Calculations on Ca4Cd3In (space group I4/mmm, tetragonal) with DFT (r2SCAN) yield a D(EF) of 0.54 per eV per atom.

With DFT (r2SCAN), we obtain for CaMgAgGa2 (space group I-4m2, tetragonal) a D(EF) of 0.50 per eV per atom.

With DFT (r2SCAN), we obtain for Sc2Mg2PtCuZn2 (space group P-4m2, tetragonal) a D(EF) of 0.53 per eV per atom.

Calculations on Ag7Al3 (space group C2/m, monoclinic) with DFT (r2SCAN) yield a D(EF) of 0.26 per eV per atom.

With DFT (r2SCAN), we obtain for Sr2Zn4GaAl3 (space group P-4m2, tetragonal) a D(EF) of 0.37 per eV per atom.

With DFT (r2SCAN), we obtain for Mn2CoSn (space group Imm2, orthorhombic) a D(EF) of 0.56 per eV per atom.

With DFT (r2SCAN), we obtain for TbNi4Au (space group F-43m, cubic) a D(EF) of 0.81 per eV per atom.

With DFT (r2SCAN), we obtain for W2Mn3Fe (space group P63/mmc, hexagonal) a D(EF) of 0.58 per eV per atom.

Calculations on Ba4AgTe3 (space group Pmmm, orthorhombic) with r2SCAN+rVV10 yield a D(EF) of 0.70 per eV per atom.

With DFT (r2SCAN), we obtain for Th2ScNi2 (space group P4/mbm, tetragonal) a D(EF) of 0.80 per eV per atom.

Calculations on La2Si (space group C2/m, monoclinic) with DFT (r2SCAN) yield a D(EF) of 0.33 per eV per atom.

With DFT (r2SCAN), we obtain for Sr2Pd4InSn3 (space group P-4m2) a D(EF) of 0.51 per eV per atom.

With DFT (r2SCAN), we obtain for ThCu2 (space group P6/mmm) a D(EF) of 0.61 per eV per atom.

Calculations on Ca3Ru2Zn9 (space group Immm, orthorhombic) with DFT (r2SCAN) yield a D(EF) of 0.41 per eV per atom.

Calculations on Hf2Fe3Pt (space group P63/mmc, hexagonal) with DFT (r2SCAN) yield a D(EF) of 0.34 per eV per atom.

Calculations on Ti2Ta6V (space group C2/m) with DFT (r2SCAN) yield a D(EF) of 1.36 per eV per atom.

With DFT (r2SCAN), we obtain for CrCoB (space group Pnma, orthorhombic) a D(EF) of 0.48 per eV per atom.

With DFT (r2SCAN), we obtain for AgZr3S6 (space group R-3, rhombohedral) a D(EF) of 0.32 per eV per atom.

With DFT (r2SCAN), we obtain for Mg3Al13 (space group Amm2, orthorhombic) a D(EF) of 0.32 per eV per atom.

Calculations on HfZr2Pd4As4 (space group Pm, monoclinic) with DFT (r2SCAN) yield a D(EF) of 0.098 per eV per atom.

With r2SCAN+rVV10, we obtain for Y4SiSb2 (space group I-42d, tetragonal) a D(EF) of 0.54 per eV per atom.

Calculations on YScGa6 (space group P4/mmm, tetragonal) with DFT (r2SCAN) yield a D(EF) of 0.43 per eV per atom.

With DFT (r2SCAN), we obtain for Sr2Ca2Au3 (space group R-3m, rhombohedral) a D(EF) of 0.79 per eV per atom.

Calculations on BaSrIn6 (space group P-6m2, hexagonal) with DFT (r2SCAN) yield a D(EF) of 0.50 per eV per atom.